First-principles data

OFR2 gives Al4 Sr1 Y1 in F4̄3m a unit-cell volume (24 atoms) of 509.5 Å³ and a volume per atom of 21.23 Å³. r2SCAN predicts that YMgHf2N4 in Imma has a unit-cell volume (Z = 4) of 387.8 Å³ and a volume per atom of 12.12 Å³. PBEsol gives Cd3Zn2STe4 in Imm2 a unit-cell volume of 591.9 Å³ and a number of atoms in the cell of 20. PBEsol gives Al1 Ba1 Mg1 in I4/mmm a unit-cell volume (Z = 4) of 369.3 Å³. r2SCAN gives Nb1 Si1 in Pnma a unit-cell volume of 123.0 Å³ and a number of atoms in the cell of 8. r2SCAN gives K1 Tb1 Te2 in R3̄m a unit-cell volume (hexagonal axes, Z = 3) of 429.8 Å³. r2SCAN+rVV10 predicts that Ac1 Ba1 Sn2 in Fm3̄m has a unit-cell volume of 566.6 Å³ and a number of formula units Z of 4. r2SCAN+SOC gives As2 Ba1 Ti1 in P6₃/mmc a unit-cell volume (Z = 2) of 197.2 Å³ and a volume per atom of 24.65 Å³. AM05 predicts that Cd2 Mg1 S2 Te1 in P3m1 has a unit-cell volume (Z = 1) of 164.2 Å³. r2SCAN gives Ga1 Mg2 Pd2 in C2/c a unit-cell volume of 343.6 Å³, a number of formula units Z of 4 and a volume per atom of 17.18 Å³. r2SCAN predicts that ScSH in P-6m2 has a unit-cell volume of 37.37 Å³, a number of atoms in the cell of 3 and a volume per atom of 12.46 Å³. PET-OMAD-S+D3(BJ) (machine-learned potential) predicts that Ge1 O8 Ti3 in P312 has a unit-cell volume of 514.6 Å³ and a number of formula units Z of 2. r2SCAN gives Ce3 Pb1 Sn6 in Cmmm a unit-cell volume (Z = 2) of 558.2 Å³. r2SCAN predicts that ordered In₂.₅Ga₀.₅Se₄ in I4̄ has a unit-cell volume (28 atoms) of 753.2 Å³. r2SCAN+rVV10 predicts that Fe1 La2 Li1 O6 in R3̄ (remark: not the ground state) has a unit-cell volume (hexagonal axes) of 331.9 Å³ and a number of formula units Z of 3. PET-OMAD-S (machine-learned potential) predicts that WC-type MoN has a unit-cell volume (Z = 1) of 19.79 Å³.